Calculated properties

We ran r²SCAN on the 119Sn Mössbauer spectrum of orthorhombic AgNiSnS4 (Imma, no. 74) and found that its Sn Mössbauer isomer shift with respect to CaSnO3 or SnO2 is 1.29 mm/s, its Sn quadrupole splitting is 0.57 mm/s, its electric field gradient (EFG) Vzz at tin nuclei is -6.81 ×10²¹ V/m² and its quadrupole asymmetry parameter for tin is 0.16.

We ran r²SCAN on the 119Sn Mössbauer spectrum of monoclinic Na2PuSnCl8 (P2/m, no. 10) and found that its Sn Mössbauer isomer shift with respect to CaSnO3 or SnO2 is 2.83 mm/s, its Sn quadrupole splitting is 0.75 mm/s, its electric field gradient (EFG) Vzz at tin nuclei is -8.78 ×10²¹ V/m² and its quadrupole asymmetry parameter for tin is 0.39.

When the 119Sn Mössbauer spectrum of Y4Ga3Sn (Imm2) is calculated with r²SCAN, the Sn Mössbauer isomer shift with respect to CaSnO3 or SnO2 is 1.77 mm/s, the Sn quadrupole splitting is 0.88 mm/s and the quadrupole asymmetry parameter for tin is 0.24.

We ran r²SCAN on the 119Sn Mössbauer spectrum of orthorhombic ScTi2Sn (Cmcm, no. 63) and found that its Sn Mössbauer isomer shift with respect to CaSnO3 or SnO2 is 1.74 mm/s, its Sn quadrupole splitting is -0.08 mm/s, its electric field gradient (EFG) Vzz at tin nuclei is 0.90 ×10²¹ V/m² and its quadrupole asymmetry parameter for tin is 0.76.